First-principles data

SnScSbS5 (P21/m) / HSE06+D3 / total spin moment: 0.00 μB per formula unit
InSe (Pnnm) / r²SCAN+rVV10 / total spin moment: 0.00 μB per formula unit
EuBrCl (Pnma) / r²SCAN+rVV10 / total spin moment: 7.00 μB per formula unit
KSeO2Cl (P21/m) / r²SCAN+rVV10 / total spin moment: 0.00 μB per formula unit
Bi2YLa3 (P-4m2) / r²SCAN+rVV10 / total spin moment: 0.30 μB per formula unit
L12 Fe3Al (Pm-3m) / r²SCAN / total spin moment: 7.21 μB per formula unit
PdThSiO (P4/nmm) / GGA-PBEsol / total spin moment: 0.00 μB per formula unit
Zn2Pt2K (I4/mmm) / r²SCAN / total spin moment: 0.00 μB per formula unit